We ran r²SCAN, of the electrons alone, at long wavelengths on NaNbS2 (space group P63/mmc) and found that its refractive index anisotropy (Δn) is 1.359.
We ran PBEsol+DMFT at 600 K, paramagnetic on AgMoO2F4 (space group No. 2) (double counting: following, kelvin: 600) and found that its energy gap from paramagnetic DMFT is 2.2 eV, its largest long-lived local moment along one axis in paramagnetic DMFT is 0.8 Bohr magnetons and its max. local √⟨m_z²⟩ (DMFT) is 0.92 Bohr magnetons.
We ran r²SCAN+rVV10 on K2Na2ZnP2 (space group No. 166) and found that its mass density is 2.04 g/cc, its decomposition energy ΔE_d (compound minus competing phases) is 34 meV per atom and its E_coh is 2.32 eV per atom.
When LaCo2B2C (space group No. 139) (treated as non-magnetic) is calculated with r2SCAN, the calculated band gap is 0.00 eV.